Calculated properties

Tl5AcS4 (C2/m); r2SCAN+rVV10; hole eff. mass (b direction) 0.22 m_0; m_h* (⊥ ab plane) 0.33 m_0; hole effective mass along the a axis 2.3 m_0